First-principles data

intermetallic Sr$_{8}$Al$_{3}$ (P-1, #2) / DFT-r2SCAN / states at the Fermi level: 0.21 per eV per atom
V4ZnGaC2 (P-6m2) / DFT-r2SCAN / states at the Fermi level: 0.51 per eV per atom
RhIr2Sn4 (R-3m) / DFT-r2SCAN / states at the Fermi level: 0.36 per eV per atom
vanadium zinc nitride V$_{3}$Zn$_{2}$N (P4$_{1}$32, #213) / DFT-r2SCAN / states at the Fermi level: 0.27 per eV per atom